crystalline Ni<sub>3</sub>Ti in contact with a-ZrO<sub>2</sub>, interfacial oxygen 7 nm⁻² / r2SCAN with HSE06 band edges (remark: a learned potential made the glass; doubtful) / Schottky barrier Φ<sub>p</sub> 3.596 eV
SrPbTe2 (space group P4/mmm) / r2SCAN+rVV10 / m<sub>e</sub>* 0.18 m0
AgBSe<sub>2</sub> (space group P2<sub>1</sub>, monoclinic) / DFT-r2SCAN / m<sub>e</sub>*[010] 0.37 m0 / m<sub>e</sub>* at 9° from [10−1] 1.2 m0 / electron eff. mass (21° off the (100) normal) 1.9 m0
Li<sub>3</sub>BP<sub>2</sub>O<sub>8</sub> (space group P-1, triclinic) / DFT-r2SCAN / highest LO frequency of the IR-active modes 1273 cm-1
Ba<sub>4</sub>Se<sub>3</sub>Te (space group I4/mmm, tetragonal) / DFT-PBEsol / heat of formation -1.98 eV/atom
CuCo<sub>2</sub>O<sub>4</sub> (space group Cm, monoclinic) / r2SCAN+U / energy above the convex hull 30 meV/atom / mass density 6.12 g/cm3
Zr2Co6B (space group Fm-3m) / DFT-PBEsol / mean density of states in a window of roughly ±0.2 eV centred on E<sub>F</sub> 0.749 states/eV per atom / degree of spin polarisation around E<sub>F</sub> -11.21 % / highest spin moment of any atom 0.464 Bohr magnetons
Pd4AgAu4 (space group I4/mmm) / DFT-r2SCAN / σ<sub>abs</sub>/V for a small spherical nanoparticle in water at λ = 400–700 nm 20 μm²/μm³ / σ<sub>abs</sub>/V for a small spherical nanoparticle in water at λ = 700–1350 nm 5.0 μm²/μm³
CaCu2O4 (space group Pbcm) / DFT-r2SCAN / magnitude of the Cu quadrupole coupling constant 62.0 MHz / max. NQR freq. (Cu) 31.1 MHz
Ba3NbP3O (space group Pnma) / r2SCAN+rVV10 shifted to the HSE06 gap / calculated onset–gap separation (E<sub>onset</sub> − E<sub>gap</sub>) 0.21 eV / photon energy hν at the 10 per micron onset of direct absorption 2.14 eV / direct contribution to the absorption coefficient at 589 nm 7.0 per μm / η<sub>max</sub> of an ideal 0.5 μm thick solar cell (direct transitions only) 22.2 %
KSc2InS4 (space group P-6m2) / DFT-r2SCAN / energy above the convex hull 35 meV/atom / cohesive energy of the solid 4.66 eV/atom / mass density 3.39 g/cm3
Ti2Si5C5Sn2 (space group R3m) / MACE-MPA-0 (machine-learned potential) (remark: without LO-TO splitting) / ω<sub>max</sub>(Γ) 741 cm-1
Nb<sub>6</sub>InBi (space group Pm-3, cubic) / DFT-r2SCAN / DOS at the Fermi level (SOC included) 1.42 per eV per atom
Zr<sub>2</sub>HfS<sub>2</sub>Se<sub>4</sub> (space group P3m1, trigonal) / r2SCAN+rVV10 / average volume per atom 24.5 Å³ per atom
Ni<sub>5</sub>AgIn<sub>9</sub> (space group P31m, trigonal), +2% biaxial strain in the (0001) plane / DFT-r2SCAN / cell length a 7.823 Å / length of lattice vector c 5.318 Å / mass density 8.453 g/cm3 / mean nearest-neighbour distance 2.643 Å / minimum distance from In to its nearest neighbors 2.628 Å / longest In bond length in the first coordination shell 3.360 Å
ScAgZn<sub>4</sub> (space group F-43m, cubic) / DFT-r2SCAN / shortest Zn–Zn distance 2.55 Å / d<sub>NN</sub>(Ag–Zn) 3.00 Å / d<sub>NN</sub>(Sc–Zn) 3.00 Å